Computed values

r2SCAN+rVV10 run on Np2TlK3Se6 [No. 12] finished: electron density of states mass = 12 m_e, effective density of conduction states at 300 K = 1.1e+21 per cm³, distance to the next conduction band of its spin = 0.02 eV, hole mass = 2.3 m_e, hole density of states mass = 2.7 m_e, effective density of valence states at 300 K = 1.1e+20 per cm³
r2SCAN+rVV10 run on Zn4CdTe4S [No. 44] finished: electron density of states mass = 0.13 m_e, effective density of conduction states at 300 K = 1.1e+18 per cm³, distance to the next conduction band = 1.21 eV, hole mass = 0.39 m_e, hole density of states mass = 0.92 m_e, effective density of valence states at 300 K = 2.2e+19 per cm³
r2SCAN meta-GGA run on BaCu2(TeO3)2Cl2 [P21] finished: electron density of states mass = 3.1 m_e, effective density of conduction states at 300 K = 1.4e+20 per cm³, distance to the next conduction band of its spin = 0.09 eV, distance to the conduction bottom of the other spin = 0.28 eV, hole mass = 9.9 m_e, hole density of states mass = 5.3 m_e
r2SCAN meta-GGA run on Cs2SrTe2O6 [No. 166] finished: electron density of states mass = 6.4 m_e, effective density of conduction states at 300 K = 4.1e+20 per cm³, distance to the next conduction band = 0.31 eV, hole mass = 4.5 m_e, hole density of states mass = 8.5 m_e, effective density of valence states at 300 K = 6.3e+20 per cm³
r2SCAN+rVV10 run on TiNaCsSe3 [No. 63] finished: electron density of states mass = 1.4 m_e, effective density of conduction states at 300 K = 4.2e+19 per cm³, distance to the next conduction band = 0.57 eV, hole mass = 0.96 m_e, hole density of states mass = 2.5 m_e, effective density of valence states at 300 K = 9.9e+19 per cm³
r2SCAN+rVV10 run on PaRbSe2Cl [No. 11] finished: electron density of states mass = 9.2 m_e, effective density of conduction states at 300 K = 7e+20 per cm³, distance to the next conduction band of its spin = 0.05 eV, hole density of states mass = 22 m_e, effective density of valence states at 300 K = 2.6e+21 per cm³, distance to the next valence band of its spin = 0.07 eV
r2SCAN meta-GGA run on V2Zn2BaO8 [No. 147] finished: electron density of states mass = 14 m_e, effective density of conduction states at 300 K = 1.3e+21 per cm³, distance to the next conduction band = 0.00 eV, hole mass = 6.8 m_e, hole density of states mass = 13 m_e, effective density of valence states at 300 K = 1.2e+21 per cm³
r2SCAN meta-GGA run on NH4Y(SO4)2·H2O [No. 14] finished: electron density of states mass = 4.2 m_e, effective density of conduction states at 300 K = 2.1e+20 per cm³, distance to the next conduction band = 0.00 eV, hole mass = 23 m_e, hole density of states mass = 15 m_e, effective density of valence states at 300 K = 1.5e+21 per cm³
r2SCAN meta-GGA run on Cs2RaAm2O7 [I4/mmm] finished: electron density of states mass = 19 m_e, effective density of conduction states at 300 K = 2.1e+21 per cm³, distance to the next conduction band of its spin = 0.00 eV, hole mass = 5.4 m_e, hole density of states mass = 11 m_e, effective density of valence states at 300 K = 9e+20 per cm³
r2SCAN+rVV10 run on C8H8Cl4N4Zn [Cmcm] finished: electron density of states mass = 8.1 m_e, effective density of conduction states at 300 K = 5.8e+20 per cm³, distance to the next conduction band = 0.11 eV, hole mass = 2.7 m_e, hole density of states mass = 3.3 m_e, effective density of valence states at 300 K = 1.5e+20 per cm³
r2SCAN+rVV10 run on PrLaK2S4 [No. 10] finished: electron density of states mass = 1.0 m_e, effective density of conduction states at 300 K = 2.6e+19 per cm³, distance to the next conduction band = 0.03 eV, hole mass = 1.3 m_e, hole density of states mass = 2.1 m_e, effective density of valence states at 300 K = 7.8e+19 per cm³
r2SCAN+rVV10 run on C12H14N2O3S3 [No. 2] finished: electron density of states mass = 4.2 m_e, effective density of conduction states at 300 K = 2.1e+20 per cm³, distance to the next conduction band = 0.13 eV, hole mass = 4.1 m_e, hole density of states mass = 3.9 m_e, effective density of valence states at 300 K = 2e+20 per cm³